- junction between SrHfxSn1−xO3 (x = 0.5) and LaLuO3, (001) orientation, at the in-plane lattice constant of LaLuO3: a dielectric-dependent hybrid + spin-orbit coupling E_v(SrHf0.5Sn0.5O3) - E_v(LaLuO3) -0.833 eV, theoretical bandgap of SrHf0.5Sn0.5O3 6.242 eV, theoretical bandgap of LaLuO3 6.562 eV